compound  symmetry  system  method  electronic heat capacity coefficient [mJ/(mol K²)]
BaPbHfNbO6  P42/mmc, tetragonal  -  PBEsol+DMFT  11.80
trinickel silicide (Ni3Si)  Pm-3m, cubic  [110] axis strained uniaxially by -1%  PBEsol+DMFT  6.944
SrCo2GeP(100) surface  I4mm, tetragonal  5.7 Å thin film  PBEsol+DMFT  11.675
NbGeO4  Cmmm, orthorhombic  -1% biaxial strain parallel to (001)  PBEsol+DMFT  5.310
Hf2Nb2Ge3  R-3m  -  PBEsol+DMFT  5.887
TiCoAgCu  F-43m, cubic  -  PBEsol+DMFT  14.792
In2SeMoO8  Cmmm, orthorhombic  -  PBEsol+DMFT  1.42
YNiSiN  -  (100) film, about 7 Å thick (on the ordered crystal's own axes), with Co for the outermost Ni  PBEsol+DMFT  5.764